Computed values

According to r2SCAN, ordered ZnGa1.75Al0.25 (space group No. 164) has an elastic stiffness constant C11 of 82.1 GPa, an elastic stiffness constant C12 of 55.5 GPa, an elastic stiffness constant C13 of 47.0 GPa, an elastic stiffness constant C33 of 175 GPa, an elastic stiffness constant C44 of 28.6 GPa and an elastic stiffness constant C14 of -1.6 GPa.
At the r2SCAN level, La4Al3Sn (space group No. 25) shows an elastic stiffness constant C44 of 23.7 GPa, an elastic stiffness constant C55 of 15.6 GPa and an elastic stiffness constant C66 of 52.9 GPa.
At the r2SCAN+rVV10 level, SbBO3 (space group No. 14) shows an elastic stiffness constant C44 of 57.6 GPa, an elastic stiffness constant C55 of 31.2 GPa, an elastic stiffness constant C66 of 22.7 GPa, an elastic stiffness constant C15 of -11.2 GPa, an elastic stiffness constant C25 of -6.2 GPa and an elastic stiffness constant C35 of -8.2 GPa.
At the r2SCAN+U level, SrMgCoF6 (space group No. 163) shows an elastic stiffness constant C11 of 120 GPa, an elastic stiffness constant C12 of 62.4 GPa, an elastic stiffness constant C13 of 57.9 GPa, an elastic stiffness constant C33 of 86.7 GPa, an elastic stiffness constant C44 of 41.7 GPa and an elastic stiffness constant C15 of 13.4 GPa.